DFT results

rhombohedral K4P3H7 (space group R3, #146) by DFT-r2SCAN -> mean atomic volume 22 A^3/atom
tetragonal InGa2AlP4 (space group I-42m, #121) by PET-OMat-S (machine-learned potential) -> κ_l,avg (300 K) 30.47 W/mK, phonon thermal conductivity perpendicular to the c-axis at 300 K 31.16 W/mK, c-axis lattice thermal conductivity at 300 K 29.09 W/mK, isotopically pure lattice thermal conductivity κ_pure at 300 K, averaged over x, y and z 30.92 W/mK
cubic CaLa3C (space group Pm-3m, #221) by DFT-r2SCAN -> mass density 4.84 g/cm^3, E_coh 4.28 eV per atom, DOS at the Fermi level 1.27 per eV per atom
tetragonal NbAs (space group I4_1md, #109), 2.5 GPa by PET-OMAD-S (machine-learned potential) -> Voigt–Reuss–Hill shear modulus 78.10 GPa, VRH-averaged elastic modulus E 202.6 GPa, elastic stiffness c11 256.3 GPa, elastic stiffness c12 158.4 GPa, elastic stiffness c13 120.0 GPa, elastic stiffness c33 207.5 GPa
gamma TiAl, 20 GPa by DFT-PBEsol -> relative volume change -12.13 %
cubic Y3Te4 (space group I-43d, #220), without spin polarization by DFT-r2SCAN -> formation enthalpy -1.5 eV per atom
hexagonal CuF3 (space group P6/mmm, #191) by DFT-r2SCAN -> mass density 3.61 g/cm^3, E_coh 3.26 eV per atom
NaEuTi2O6 (space group P1) by the free ion's multiplets -> free-ion μ_eff of the f ion at 300 K 3.1 μ_B